Calculated properties

compound, space group, method, result
C18H14BrNO2S, "P-1, No. 2", r2SCAN+rVV10, nearest-neighbour C–H distance 1.08 Å; nearest-neighbour C–O distance 1.21 Å; nearest-neighbour C–N distance 1.33 Å; minimum C–C interatomic distance 1.39 Å; nearest-neighbour N–S distance 1.64 Å; nearest-neighbour C–Br distance 1.90 Å
Pd2Au2Zn, "I4/mmm, No. 139", PET-OMat-S (machine-learned potential), frequency of the lowest Γ-point optical mode (negative values denote imaginary frequencies) 66.63 cm^-1